Computed values

formula & symmetry & system & theory & r2SCAN superconducting critical temperature from the anisotropic Eliashberg equations with any spin–orbit coupling (SOC) correction applied [K] \\
\hline
L21 Ru₂TiAl & - & spin-orbit: if heavy & anisotropic Eliashberg theory in r²SCAN & 2.0 \\
Ni₂CuSi₄ & R-3m, #166 & - & anisotropic Eliashberg theory in r²SCAN & 0.1 \\